compound & space group & theory & result \\
\hline
NiCO3·5H2O & P1, no. 1 & r2SCAN+rVV10 & cell volume V (20 atoms) 159.8 Å³; volume per atom 7.990 Å³ \\
alpha-tin monoxide & P4/nmm, no. 129 & r2SCAN+rVV10 & cell volume V (4 atoms) 68.64 Å³ \\
Al1 O4 Pt1 & Pmmm, no. 47 & DFT-r2SCAN & volume of the unit cell (Z = 2) 120.6 Å³ \\
Ag1 Ca3 Mg1 Pd2 & Cmcm, no. 63 & DFT-r2SCAN & cell volume V (28 atoms) 670.9 Å³ \\
Au1 Ba2 Co1 N1 & P4/mmm, no. 123 & DFT (LDA) & unit cell volume (Z = 1) 109.0 Å³ \\
SnO2 (tin dioxide) & Pnma, no. 62 & DFT-r2SCAN & unit cell volume 140.1 Å³; number of atoms in the cell 12 \\
Hf1 O4 V1 & I41md, no. 109 & DFT (LDA) & unit cell volume 257.4 Å³; number of formula units Z 4 \\
S1 Se3 Sn5 Te1 & I4mm, no. 107 & DFT-HSE06 & unit-cell volume 561.2 Å³; number of formula units Z 2 \\